Simulation summary

| compound | symmetry | functional | result |
|---|---|---|---|
| α-GaO(OH) | - | PBE0 | volume of the unit cell 131.5 Å³; number of formula units Z 4 |
| Au2AsSe | R-3m, no. 166 | HSE12s | volume of the unit cell (hexagonal axes, Z = 3) 236.7 Å³ |
| Th4PdPt3 | Pmm2, no. 25 | DFT (r2SCAN) | volume of the unit cell (8 atoms) 197.4 Å³ |
| Mn6NiBi2 | P-62m, no. 189 | r2SCAN+rVV10 | volume of the unit cell 164.7 Å³; number of atoms in the cell 9 |
| TbAuSn | P6_3mc, no. 186 | DFT (r2SCAN) | volume of the unit cell 141.4 Å³; number of formula units Z 2 |
| Zn4As | Pm-3m, no. 221 | vdW-DF-cx | volume of the unit cell (Z = 1) 114.0 Å³ |
| CsCuCoF5 | C2/c, no. 15 | PBE+U | volume of the unit cell 532.2 Å³; number of atoms in the cell 32; volume per atom 16.63 Å³ |
| LiCa2CuO4 | P4/mmm, no. 123 | DFT (PBEsol) | volume of the unit cell (8 atoms) 90.55 Å³ |
| CoPd2Al3 | P4/mmm | DFT (r2SCAN) | volume of the unit cell 80.04 Å³; number of formula units Z 1; volume per atom 13.34 Å³ |
| LiBGeSe4 | I-4, no. 82 | DFT (LDA) | volume of the unit cell (14 atoms) 306.4 Å³; volume per atom 21.88 Å³ |
| Ta4TeSe | P4mm | r2SCAN+D4 | volume of the unit cell (6 atoms) 122.5 Å³ |
| LaRh2B | P6_222, no. 180 | DFT (r2SCAN) | volume of the unit cell 199.3 Å³; number of formula units Z 3 |